DFT results

rev-vdW-DF2 gives Be$_3$Al$_2$Si$_6$O$_{18}$ beryl a K$_0$ of 173 GPa. Measurements on it find a bulk modulus of 181 GPa (beryl, 298 K, adiabatic, isotropic average).
r2SCAN meta-GGA predicts that Heusler YPd$_2$Sn has a K$_0$ of 118 GPa.
r2SCAN meta-GGA predicts that YRh$_4$Ag (space group F-43m, no. 216) has a K$_0$ of 175 GPa.
r2SCAN meta-GGA gives AuCrS2 (space group P2/c) (remark: not the ground state) a K$_0$ of 88 GPa.
r2SCAN meta-GGA gives SrLa2Ta2N6 (space group I4/mmm) a K$_0$ of 141 GPa.
PET-MAD-S 1.6 (machine-learned potential) gives SnGe3S8 (space group P-4) a K$_0$ of 23 GPa.
r2SCAN meta-GGA predicts that La$_2$RhPt$_7$P (space group Amm2, no. 38) has a K$_0$ of 177 GPa.
r2SCAN meta-GGA gives Mn$_4$FeGe$_3$ (space group P-31m, no. 162) a K$_0$ of 108 GPa.